Simulation summary

chromium tetraboride [Immm, No. 71], P at the B position (P$_\text{B}$), on 1 of 24 sublattice sites by r²SCAN → electronic density of states near the Fermi level (within about 0.4 eV) 0.143 states/eV per atom
ScTiRu2 [P4/mmm] by r²SCAN → plasma frequency ω$_p$ 5.90 eV, Fermi velocity v$_F$ (rms) 6.91 ×10⁵ m/s, ρ$_0$ × λ 10.6 ×10⁻¹⁶ Ω m², minimum plasma energy ħω_p 5.74 eV, ω$_p$,max 5.97 eV, resistivity scaling figure of merit ρλ for the best axis 10.1 ×10⁻¹⁶ Ω m²
Hf$_5$O$_2$N$_5$ [C2/m, No. 12], Al interstitial (Al$_\text{i}$) by r²SCAN → binding energy of an extra aluminum atom to the host lattice -4.50 eV, single-Al insertion potential -1.50 V, effective volume of one added aluminum atom 13.7 Å^3, Δμ$_{tot}$ of the cell upon incorporation of a single Al atom 0.00 μB
Ca$_2$Ir$_2$GaAl [Ibam, No. 72] by r²SCAN → stiffness coefficient c$_{11}$ 117 GPa, stiffness coefficient c$_{12}$ 63.6 GPa, stiffness coefficient c$_{13}$ 60.4 GPa, stiffness coefficient c$_{22}$ 106 GPa, stiffness coefficient c$_{23}$ 63.7 GPa, stiffness coefficient c$_{33}$ 118 GPa
LaPuO$_5$ [C2/c, No. 15] by r²SCAN → ΔE$_f$ -2.9 eV/atom
Ca2RhSi [R3m] by r2SCAN+rVV10 → bulk modulus B$_0$ 36 GPa
Cs2NpBr6 [Fm-3m] by r2SCAN+rVV10 → distance between the nearest neptunium and bromine atoms 2.76 Å, distance between the nearest cesium and bromine atoms 3.88 Å
CdPb3Se3Te [R3m] by DD-RSH-CAM → calculated lowest direct band-gap energy E$_{dir}$ 2.127 eV
AgCd$_2$GaS$_4$ [I$\bar{4}$2m, No. 121] by HSE → ΔE$_f$ -0.7 eV/atom
MoTeSe [Pnma, No. 62] by r2SCAN+rVV10, harmonic → lowest Γ-point optical phonon frequency (r2SCAN, negative if imaginary) 22 cm⁻¹, r2SCAN maximum zone-center phonon frequency without the nonanalytic correction 325 cm⁻¹, lowest cell-doubling phonon frequency (r2SCAN, negative if imaginary) 15 cm⁻¹, largest imaginary phonon frequency (r2SCAN, given as negative, 0 if none) 0 cm⁻¹, upper limit of the r2SCAN phonon spectrum 325 cm⁻¹, phonon DOS centroid (r2SCAN) 180 cm⁻¹
Pb$_4$CGe$_3$ [P3m1, No. 156] by MS1 → volume per atom 27 Å³ per atom
AgGa3As2Se2 [P-4m2], In substituting for Ga (next to 2 As and 2 Se), 1 in 12 by r²SCAN → a-axis length 4.019 Å, c-axis lattice parameter 11.99 Å, ⟨d$_{NN}$⟩ (dopant site, 4-fold coordination) 2.601 Å, atomic volume change ΔΩ/Ω$_0$ 1.471 %
As$_2$SO$_6$ [P2$_1$2$_1$2, No. 18] by r2SCAN+rVV10 shifted to the HSE06 gap → direct absorption edge (α = 1 μm⁻¹) 6.07 eV, calculated offset of the absorption onset above the band gap 0.28 eV, direct absorption edge (α = 10 μm⁻¹) 6.12 eV, 589 nm absorption coefficient due to k-conserving transitions 0.00 per μm, η$_{max}$ of an ideal 0.5 μm thick solar cell (direct transitions only) 0.0 %
La2AsSe [I41/amd] by r2SCAN+rVV10 → volume per atom 29 Å³ per atom
BaCu$_2$SiSe$_3$S [P1, No. 1] by r2SCAN+rVV10 shifted to the HSE06 gap → static refractive index n(0) 2.48, high-frequency dielectric constant 6.17, n at 589 nm 2.67, static electronic birefringence 0.250, birefringence value (Δn) at λ = 589 nm 0.327, direct absorption edge (α = 1 μm⁻¹) 2.93 eV
CdZnSe$_2$ [Pmn2$_1$, No. 31] by r2SCAN + spin-orbit coupling → relaxation-time-normalized electrical conductivity of the undoped crystal at 900 K 0.0015 ×10¹⁸ per Ω m s
CdSb$_2$ [P$\bar{3}$m1, No. 164] by GGA-PBEsol → volume per atom 27 Å³ per atom
C$_{24}$H$_{36}$N$_2$NiO$_8$ [P1, No. 1] by r2SCAN+rVV10 → density of states effective mass for electrons 9.0 m_0, conduction-band effective DOS at 300 K 6.8e+20 cm⁻³, energy separation to the next conduction band of the same spin 0.37 eV, energy of the opposite-spin conduction band minimum above the CBM 0.75 eV, m$_h$* 39 m_0, DOS effective mass m*$_{DOS}$ (holes) 7.9 m_0
Sc2SeTe2 [R3m], +1.2% biaxial strain in the (0001) plane by r2SCAN+rVV10 → a-axis length 4.078 Å, c-axis lattice parameter 59.21 Å, D$_{calc}$ 4.954 g/cm³, average nearest-neighbor distance ⟨d$_{NN}$⟩ 2.821 Å, minimum first-shell coordination distance d$_{min}$ of Se 2.642 Å, longest Se bond length in the first coordination shell 2.898 Å
In$_4$SbN$_3$ [Pm$\bar{3}$m, No. 221] by GGA-PBEsol → lowest zone-center optical phonon frequency (negative if imaginary) -164.3 cm⁻¹
LaRhSi$_2$ [P2$_1$/m, No. 11] by r²SCAN → real relative permittivity (n² − k²) at 633 nm 4.7, dielectric loss factor ε″ at 633 nm wavelength 16
ZnGa$_{12}$Al$_7$ [R$\bar{3}$, No. 148] by r²SCAN → distance between the nearest gallium and aluminum atoms 2.62 Å, distance between the nearest zinc and aluminum atoms 2.79 Å
Tl$_3$UGe$_2$Se$_6$ [C2/m, No. 12] by r2SCAN+rVV10 → largest sphere-integrated spin magnetic moment 1.38 μB
Sb$_2$AsS$_2$ [C2/m, No. 12], p-type carriers by HSE06 + spin-orbit coupling → Seebeck coefficient S at T = 600 K and doping concentration 1e+18 cm⁻³ 435 μV/K, Seebeck coefficient S at T = 600 K and doping concentration 1e+19 cm⁻³ 250 μV/K, Seebeck coefficient S at T = 600 K and doping concentration 1e+20 cm⁻³ 103 μV/K
Rb$_6$NiSi$_2$O$_8$ [P$\bar{1}$, No. 2] by r2SCAN+U → hole effective mass at 15° from [1$\bar{1}$$\bar{1}$] 50 m_0
Ag$_2$Mo$_3$O$_9$(SeO$_3$) [P2$_1$/c, No. 14] by r2SCAN shifted to the HSE06 gap → static refractive index n(0) 2.26, high-frequency dielectric constant 5.10, n at 589 nm 2.40, static electronic birefringence 0.228, birefringence value (Δn) at λ = 589 nm 0.344, Abbe number 8.9
RaCrF4 [I4/mcm] by r2SCAN+U → Curie–Weiss temperature -0.90 K
rocksalt hafnium(IV) carbide, [110] axis strained uniaxially by +1.5% by PET-OMat-S (machine-learned potential) (remark: without LO-TO splitting) → highest optical phonon frequency at Γ 378 cm⁻¹
Rb2AuF [Pnma] by r2SCAN+rVV10 → electric field gradient V$_{zz}$ at F -0.33 ×10²¹ V/m², EFG asymmetry parameter η at the F site 0.34
Mg$_2$ZrO$_4$ [Pbam, No. 55] by HSE → calculated energy gap 5.5 eV
Ti$_3$CTe$_3$ [P2$_1$/m, No. 11] by r²SCAN → reflectivity (450 nm) 39 %, reflectivity (550 nm) 38 %, reflectivity (633 nm) 43 %, reflectivity (650 nm) 44 %
TlPbO2Br [P21/m] by HSE → calculated energy gap 2.0 eV